Formula & Space group & Method & Result \\
\hline
MoPt$_6$Pd & P4/mmm & HSE12s & unit cell volume (8 atoms) 119.5 Å³ \\
CoNiB & Pnma & r2SCAN & unit cell volume 104.6 Å³; number of atoms in the cell 12; volume per atom 8.720 Å³ \\
Sc$_4$RhCu$_2$Ga & R-3m & r2SCAN & unit cell volume (hexagonal axes, Z = 3) 417.4 Å³; volume per atom 17.39 Å³ \\
ordered Hf$_{0.5}$Zr$_{0.5}$TaN & Imma & PBEsol & unit cell volume 336.1 Å³; number of atoms in the cell 24 \\
1T-SnS$_2$ & - & rVV10 & unit cell volume (3 atoms) 70.76 Å³ \\
Ba$_3$LaSb$_3$ & R3c & r2SCAN+rVV10 & unit cell volume (hexagonal axes) 1617 Å³; number of formula units Z 6 \\
CuAgNa2Te2 & P-6m2, hexagonal & PET-MAD-S 1.6+D3(BJ) (machine-learned potential) & unit cell volume (6 atoms) 145.9 Å³ \\
Ca$_2$CoNiN$_2$ & Pmmm & OFR2 & unit cell volume (Z = 1) 86.21 Å³; volume per atom 14.37 Å³ \\
CoPdNi & P3m1 & PBEsol & unit cell volume (Z = 1) 36.08 Å³ \\
Mo$_2$O$_3$(PO$_4$)$_2$ & P-1 & r2SCAN+U & unit cell volume (Z = 1) 192.0 Å³ \\
Sc$_2$Cu$_{17}$ & R-3m & r2SCAN & unit cell volume (hexagonal axes, Z = 3) 734.2 Å³ \\
WIr2Al & P4/mmm & r2SCAN & unit cell volume (Z = 1) 56.55 Å³ \\